crystal & symmetry & method & result \\
\hline
Cu3Nb4O13 & P-1 & r²SCAN & calculated density 4.55 g/cc; energy relative to the most stable decomposition products 80 meV per atom; cohesive energy Ec 5.89 eV atom⁻¹ \\
ZnSeO3 & Pnma & HSE & theoretical minimum direct energy gap 5.39 eV \\